Computed values

According to r²SCAN, PtNiCoFe (Pmmm, orthorhombic) (remark: metallic, and in good metals electrons carry most of the heat) has a bulk over shear modulus of 2.16, a longitudinal sound speed of 5.25 km/s, a transverse sound speed of 2.81 km/s, a mean sound speed of 3.14 km/s, a Debye temperature of 405 K and a minimum lattice thermal conductivity of 1.1 W/(m K).